Simulation summary

| Compound | Symmetry | Functional | Result |
|---|---|---|---|
| TaNiSe5 | Cmcm | r2SCAN+rVV10 | energy above hull 6 meV/atom; cohesive energy 4.40 eV/atom; states at Fermi level 0.21 per eV per atom; unenhanced Sommerfeld coefficient 3.50 mJ/(mol K²); density 7.03 g/cm³; formation energy with spin-orbit coupling -0.577 eV/atom |
| Ba2Sr2Pd3 | C2/m | DFT (r2SCAN) | energy above hull 78 meV/atom; cohesive energy 3.32 eV/atom; states at Fermi level 0.34 per eV per atom; unenhanced Sommerfeld coefficient 5.67 mJ/(mol K²); density 5.46 g/cm³ |